We ran DFT (r2SCAN) on NiCuZnGa (space group F4̄3m) and found that its cell volume V is 195.0 Å³ and its number of atoms in the cell is 16. When Zr₂In₂N (space group R3̄m) is calculated with MACE-MPA-0 (machine-learned potential), the volume of the unit cell (hexagonal axes) is 290.4 Å³ and the number of atoms in the cell is 15. When GdPd (space group Cmcm) is calculated with revPBE+D3, the unit cell volume (Z = 4) is 173.8 Å³ and the volume per atom is 21.73 Å³. When Fe₇Ir (space group P4/mmm) is calculated with DFT-PBEsol, the cell volume is 92.59 Å³, the number of atoms in the cell is 8 and the volume per atom is 11.57 Å³. When Hg₂Si₃S₈ (space group P4̄) is calculated with r2SCAN+rVV10, the unit cell volume is 296.0 Å³ and the number of formula units Z is 1. We ran r2SCAN+U on MgMnF5 (space group C2/c) and found that its unit-cell volume (Z = 4) is 339.9 Å³. When Ta₄CN₃ (space group P2/m) is calculated with r2SCAN+SOC, the unit-cell volume is 85.44 Å³, the number of formula units Z is 1 and the volume per atom is 10.68 Å³. When Pt₂Al₃ (space group P6₃/mmc) is calculated with PET-OMat-S (machine-learned potential), the unit-cell volume (10 atoms) is 173.9 Å³.